DFT results

Task: estimate the r²SCAN result for TaNi12Ga3 in P4/mmm.
Answer: energy above hull 1 meV/atom, cohesive energy 4.83 eV/atom, states at Fermi level 0.50 per eV per atom, unenhanced Sommerfeld coefficient 18.9 mJ/(mol K²), density 10.06 g/cm³ and formation energy with spin-orbit coupling -0.313 eV/atom

Task: estimate the r²SCAN result for La2CuAu3Si4 in P-4m2.
Answer: energy above hull 43 meV/atom, cohesive energy 4.70 eV/atom, states at Fermi level 0.35 per eV per atom, unenhanced Sommerfeld coefficient 8.3 mJ/(mol K²), density 9.06 g/cm³ and formation energy with spin-orbit coupling -0.664 eV/atom